DFT results

compound	space group	functional	result
Hf$_{2}$Co$_{2}$Ag	P4/mbm	r²SCAN	absolute local spin moment on Co including SOC 1.22 Bohr magnetons
NaNiIrO4	Imma	r²SCAN+U	absolute local spin moment on Ni including SOC 1.58 Bohr magnetons; absolute local spin moment on Ir including SOC 0.74 Bohr magnetons
V3Te4	C2/m	r²SCAN	absolute local spin moment on V including SOC 2.27 Bohr magnetons; absolute local spin moment on Te including SOC 0.14 Bohr magnetons; total spin magnetization with SOC 7.06 μB per formula unit
Ce$_{2}$TeSe$_{3}$	Pma2	r²SCAN+rVV10	absolute local spin moment on Ce including SOC 0.99 Bohr magnetons; total spin magnetization with SOC 2.02 μB per formula unit
Li$_{2}$HgPuCl$_{8}$	P2/m	r²SCAN+U	absolute local spin moment on Pu including SOC 3.67 Bohr magnetons; total spin magnetization with SOC 3.86 μB per formula unit
Ir2FeGa	P4/mmm	r²SCAN	absolute local spin moment on Ir including SOC 0.52 Bohr magnetons; absolute local spin moment on Fe including SOC 3.37 Bohr magnetons; total spin magnetization with SOC 4.37 μB per formula unit
LaScTe2	R3m	r²SCAN+rVV10	absolute local spin moment on Sc including SOC 0.15 Bohr magnetons
MnSn$_{2}$O$_{2}$Br$_{2}$	C2/m	r²SCAN+U+rVV10	absolute local spin moment on Mn including SOC 4.14 Bohr magnetons
K$_{2}$MgU$_{2}$Se$_{6}$	C2/m	r²SCAN+rVV10	absolute local spin moment on U including SOC 1.88 Bohr magnetons; total spin magnetization with SOC 3.78 μB per formula unit
Am$_{2}$Ge	P$\bar{6}$2m	r²SCAN	absolute local spin moment on Ge including SOC 0.24 Bohr magnetons; total spin magnetization with SOC 13.71 μB per formula unit
ZnCm2(SO4)2(TeO3)2	P-1	r²SCAN	magnitude of the Cm spin magnetic moment with spin-orbit coupling 6.26 Bohr magnetons
Cs$_{3}$TlU$_{2}$Te$_{6}$	C2/m	r²SCAN+rVV10	absolute local spin moment on U including SOC 2.09 Bohr magnetons; total spin magnetization with SOC 3.83 μB per formula unit